{"compound": "BaLa2Fe intermetallic", "space_group": "R3m, rhombohedral", "method": "DFT-r2SCAN", "unit-cell volume (hexagonal axes, Z = 3) [Å³]": 434.1}
{"compound": "K2InGaH4 (potassium indium gallium hydride)", "space_group": "Amm2, orthorhombic", "method": "DFT-PBEsol", "remark": "doubtful: two programs disagree under PBEsol", "unit cell volume (16 atoms) [Å³]": 308.6}
{"compound": "AgGaCl4", "space_group": "I-4", "method": "BEEF-vdW", "remark": "doubtful: it relaxed to a cell whose proportions differ from the given one's by over 8%", "cell volume [Å³]": 373.0, "number of formula units Z": 2}
{"compound": "HfZr5P2As2", "space_group": "Cm, monoclinic", "method": "HISS", "cell volume (20 atoms) [Å³]": 395.4, "volume per atom [Å³]": 19.77}
{"compound": "hcp Mg", "space_group": "P63/mmc, hexagonal", "method": "EAM (force field)", "unit cell volume [Å³]": 45.88, "number of atoms in the cell": 2}
{"compound": "B33 ZrPt", "method": "r2SCAN-L", "volume of the unit cell (8 atoms) [Å³]": 154.6}
{"compound": "Ta2WCN2", "space_group": "Pm, monoclinic", "method": "SevenNet-l3i5 (machine-learned potential)", "cell volume (6 atoms) [Å³]": 69.33, "volume per atom [Å³]": 11.56}
{"compound": "Cr4PtNi3Zn4 intermetallic", "space_group": "Amm2, orthorhombic", "method": "DFT-PBE", "volume of the unit cell (24 atoms) [Å³]": 333.4, "volume per atom [Å³]": 13.89}
{"compound": "MgIn2GeN4", "space_group": "I-42m, tetragonal", "method": "DFT-HSE06", "conventional cell volume [Å³]": 216.2, "number of formula units Z": 2}
{"compound": "YMn2Pb2 intermetallic", "space_group": "I4/mmm, tetragonal", "method": "DFT (LDA)", "remark": "not the ground state", "volume of the unit cell [Å³]": 202.4, "number of atoms in the cell": 10}
{"compound": "BaBiO3 (barium bismuth oxide)", "space_group": "Pm-3m, cubic", "method": "DFT-PBE", "unit cell volume (5 atoms) [Å³]": 85.95}
{"compound": "BaZn2GaSi (barium zinc gallium silicide)", "space_group": "I4mm, tetragonal", "method": "PET-OMat-S (machine-learned potential)", "unit cell volume [Å³]": 217.5, "number of atoms in the cell": 10}